Au2InSb (Pm)
functional: Eliashberg theory (on r2SCAN's linear response, with PBEsol's spin-orbit correction)
Sommerfeld constant from r2SCAN with any spin-orbit coupling correction included: 6.61 mJ/(mol K²)
superconducting transition temperature from anisotropic Eliashberg theory in r2SCAN, including any correction for spin-orbit coupling: 3.1 K
λ$_e$-ph: 0.80
isotropic Eliashberg T$_c$: 2.9 K
r2SCAN Fermi-surface spread of the superconducting gap Δ$_k$, including any spin-orbit correction: 47 %
London magnetic penetration depth of the defect-free crystal (r2SCAN plus any SOC correction): 37 nm